Calculated properties

* NaLaEuH6 (P3): r2SCAN mean atomic volume 13.4 Å³ per atom
* LaY6Se8 (Fm-3m): r2SCAN+rVV10 lanthanum electric field gradient (Vzz) 0.00 ×10²¹ V/m², yttrium electric field gradient (Vzz) -1.22 ×10²¹ V/m², Y-site field-gradient asymmetry parameter 0.96
* BaZn2AlSi (Fmm2): PET-OMat-S (machine-learned potential) mean atomic volume 22.0 Å³ per atom
* sodium cadmium phosphate (I-4), (100)-plane biaxial strain: +3%: PBEsol lowest ω_opt(Γ) (< 0 if imaginary) 102.8 cm⁻¹, mean electronic dielectric constant ε∞ 2.591, n_avg (long-wavelength limit, mean over directions) 1.610
* CaO3 (Aea2), at 300 K: r2SCAN thermal-conductivity-weighted median phonon group velocity 3.1 km s⁻¹
* C12H26Cl4N2O2Pt (P-1): r2SCAN+rVV10 C11 13.6 GPa, C12 5.0 GPa, C13 9.5 GPa, C22 21.0 GPa, C23 4.8 GPa, C33 23.1 GPa
* MnGa2Te3S (P1), 300 K: r2SCAN+rVV10 κL along a in a single 100 nm grain 2.4 W/m-K, single-grain lattice thermal conductivity κl (b axis, 100 nm grain) 2.4 W/m-K, lattice thermal conductivity along the c axis within a single 100 nm grain 2.9 W/m-K
* KLiMoCl6 (Cc): r2SCAN+U+rVV10 energy separation between the spin-up and spin-down valence band maxima 0.72 eV, conduction band edge splitting ΔEc between spin channels 1.18 eV